CoPt2 in I4/mmm by r2SCAN => second-order elastic constant C11 457 GPa, second-order elastic constant C12 112 GPa, second-order elastic constant C13 176 GPa, second-order elastic constant C33 324 GPa, second-order elastic constant C44 105 GPa, second-order elastic constant C66 58.2 GPa
SrB2Se4 in P21/c by r2SCAN => second-order elastic constant C11 73.2 GPa, second-order elastic constant C12 27.0 GPa, second-order elastic constant C13 25.1 GPa, second-order elastic constant C22 88.9 GPa, second-order elastic constant C23 25.0 GPa, second-order elastic constant C33 71.8 GPa
Y5AgS4 in C2/m by r2SCAN => second-order elastic constant C44 40.7 GPa, second-order elastic constant C55 49.6 GPa, second-order elastic constant C66 74.1 GPa, second-order elastic constant C15 -11.8 GPa, second-order elastic constant C25 -21.5 GPa, second-order elastic constant C35 24.7 GPa
Ba13Ca2 in P-1 by r2SCAN => second-order elastic constant C44 9.7 GPa, second-order elastic constant C55 7.5 GPa, second-order elastic constant C66 7.4 GPa, second-order elastic constant C14 0.2 GPa, second-order elastic constant C15 2.5 GPa, second-order elastic constant C16 -2.6 GPa
Sr2IrCu3Ga4 in P-4m2 by r2SCAN => second-order elastic constant C11 118 GPa, second-order elastic constant C12 34.9 GPa, second-order elastic constant C13 68.9 GPa, second-order elastic constant C33 104 GPa, second-order elastic constant C44 45.7 GPa, second-order elastic constant C66 20.0 GPa
MgSb4Se7 in C2/m by r2SCAN+rVV10 => second-order elastic constant C11 62.0 GPa, second-order elastic constant C12 29.4 GPa, second-order elastic constant C13 14.4 GPa, second-order elastic constant C22 90.4 GPa, second-order elastic constant C23 14.6 GPa, second-order elastic constant C33 38.6 GPa
Gd2Cl3 in C2/m by r2SCAN+rVV10 => second-order elastic constant C46 6.3 GPa
MgZr5N6 in C2/m by r2SCAN => second-order elastic constant C11 461 GPa, second-order elastic constant C12 127 GPa, second-order elastic constant C13 144 GPa, second-order elastic constant C22 463 GPa, second-order elastic constant C23 147 GPa, second-order elastic constant C33 440 GPa